Ge2W (I4/mmm)
functional: DFT (r2SCAN)
plasma frequency along the a axis: 2.6 eV
plasma frequency ωp along c: 3.3 eV

K2H2Te (C2/c)
functional: hybrid DFT (HSE06)
lattice parameter a: 10.19 angstrom
cell length b: 5.786 angstrom
cell length c: 10.09 angstrom
mass per unit volume: 2.481 g/cm³
average nearest-neighbour interatomic distance: 2.345 angstrom
cell angle beta (conventional cell): 110.7 deg

CuMg2InS4 (I-42m), holes
functional: r2SCAN + spin-orbit coupling
peak thermoelectric power factor per relaxation time at room temperature: 24 ×10¹⁰ W/(m K² s)
peak thermoelectric power factor per relaxation time at 600 K: 32 ×10¹⁰ W/(m K² s)
peak thermoelectric power factor per relaxation time at 900 K: 30 ×10¹⁰ W/(m K² s)

GaGe3Mn4 (R3)
functional: DFT (r2SCAN)
Mn 3d PDOS per atom integrated over occupied states: 5.8
mean energy of the filled manganese 3d states measured from the Fermi level: -2.69 eV
Ga 4s PDOS per atom integrated over occupied states: 1.3
mean energy of the filled gallium 4s states measured from the Fermi level: -6.72 eV
Ga 4p PDOS per atom integrated over occupied states: 2.4
mean energy of the filled gallium 4p states measured from the Fermi level: -4.04 eV

GeO4Si (I41md)
functional: LAK
theoretical band gap: 4.40 eV

AgCrO6Te (Cc)
functional: DFT (r2SCAN)
hole effective mass perpendicular to the bc plane: 3.4 mₑ
hole eff. mass (b direction): 15 mₑ
hole eff. mass (c direction): 24 mₑ

Lu3O12Y5 (P1)
functional: DFT (r2SCAN)
O 2p PDOS per atom integrated over occupied states: 4.9
band center ε_2p − E_VBM of occupied O states: -1.71 eV

Mg5(CO3)4(OH)2·4H2O (P21/c)
functional: r2SCAN+rVV10
mean Mg Bader volume: 4.6 Å³
mean H Bader volume: 2.0 Å³
mean C Bader volume: 3.3 Å³
mean O Bader volume: 15.2 Å³

B2 ErMg(110) on trigonal Te(10-10)
functional: r2SCAN+rVV10
shortest nearest-neighbor distance across the interface: 2.70 angstrom
interface dipole potential: -0.92 eV

WCoPt (Imm2)
functional: DFT (r2SCAN)
elastic tensor component C44: 185 GPa
elastic tensor component C55: 90.7 GPa
elastic tensor component C66: 182 GPa

Bi3Ca2Pb3 (Pmmm)
functional: DFT (r2SCAN)
theoretical band gap: 0.00 eV

R-Nb2O5, neutral Nb vacancy (V_{Nb}), Nb-rich
functional: DFT (r2SCAN)
unrelaxed defect formation energy: 18.75 eV
Δμ_tot: 1 μB